According to HISS, BaIr2Cu (R3m) has a volume per atom of 22 Å^3/atom.
At the r²SCAN level, MgFeP (Pnma) shows a mean-field ordering temperature of 1780 K, a θ_CW of 1250 K and a magnon band width of 593 meV.
According to WC, lacunar spinel Nb4GaS8 (pressurized to 2 GPa) has a near-Fermi-level density of states (DOS, window half-width ≈ 0.4 eV) of 0.497 states/eV per atom.
According to r²SCAN, MgWTe3O12 (P2) has an effective hole mass along a direction tilted 7° from the normal to the a–b plane of 2.8 m₀, an effective hole mass parallel to b of 5.5 m₀ and an effective mass of holes at 7° to the a-axis of 6.6 m₀.
According to r²SCAN, Ti2Ta3Al3 (Pmmm) has a density of states at the Fermi energy of 0.72 per eV per atom.
According to r²SCAN+rVV10, ZrNAt (Pmmn) has a hole DOS effective mass of 0.78 m₀, a N_v at 300 K of 1.7e+19 per cm³ and an energy separation between the two highest valence bands of 0.16 eV.
According to r²SCAN+SOC, V2IrPd (P4/mmm) has an orbital contribution to the V magnetic moment with spins oriented along the c axis of 0.003 Bohr magnetons and a m_L(V) with spins along the a direction of -0.003 Bohr magnetons.
At the r²SCAN level, SrAg2Sn2 (Pmmn) shows a ρ_calc of 7.039 g/cm^3, a mean nearest-neighbour (NN) spacing of 2.919 Å, a unit-cell edge length a of 4.653 Å, a cell length b of 4.672 Å, a unit-cell edge length c of 11.73 Å and an average distance from the Ag site to its first coordination shell of 2.894 Å.
At the r²SCAN level, Ti2V3Cr (R-3m) shows an EFG V_zz (Ti) of 0.41 ×10²¹ V/m², an EFG asymmetry (Ti) of 0.00, a Ti quadrupolar coupling constant C_Q (absolute value) of 2.45 MHz, a highest nuclear quadrupole resonance frequency of titanium of 0.525 MHz, an EFG V_zz (V) of -0.37 ×10²¹ V/m² and an EFG asymmetry (V) of 0.65.
According to r²SCAN, Mn5Co6Ga (010) (Cmmm) (top layer MnCo2Ga, then Mn2Co2) has a work function of 4.6 eV.
According to r²SCAN, ScHfIrGa (P4mm) has a Re(ε) at 633 nm of -1.3 and an ε_2 at 633 nm of 20.
At the HSE level, In2GaSbP2 (C2/m) shows a volume per atom of 22 Å^3/atom.